1. In2Mg6N (space group P4/mmm, tetragonal): DFT-r2SCAN optical reflectivity R at 450 nm 62 %, optical reflectivity R at 550 nm 66 %, optical reflectivity R at 633 nm 63 %, optical reflectivity R at 650 nm 63 %
2. CoV2Ti2 (space group I4/mmm, tetragonal): DFT-r2SCAN optical reflectivity R at 450 nm 51 %, optical reflectivity R at 550 nm 57 %, optical reflectivity R at 633 nm 60 %, optical reflectivity R at 650 nm 60 %